| formula | space group | method | result |
|---|---|---|---|
| BaYS2 | Fd-3m | r2SCAN meta-GGA | unit cell volume (64 atoms) 1664 Å³ |
| La2Rh3C2 | P2/m | r2SCAN meta-GGA | unit cell volume (7 atoms) 125.3 Å³ |
| erniggliite (Tl2As2SnS6) | - | DFT (PBE) | unit cell volume 299.8 Å³; number of atoms in the cell 11 |
| Al2 Ga2 In1 P5 | I-4m2 | DFT (PBEsol) | unit cell volume 424.9 Å³; number of formula units Z 2 |
| B4 Ca1 | Pnma | r2SCAN meta-GGA | unit cell volume 196.8 Å³; number of formula units Z 4 |
| Hg1 Pb2 S1 Te2 | P-3m1 | DFT (PBEsol) | unit cell volume (Z = 1) 171.7 Å³; volume per atom 28.62 Å³ |
| B3 K1 Na2 O6 | P1 | r2SCAN meta-GGA | unit cell volume (Z = 2) 287.5 Å³ |
| CaIn2O4 | Cmcm | r2SCAN meta-GGA | unit cell volume (28 atoms) 354.0 Å³ |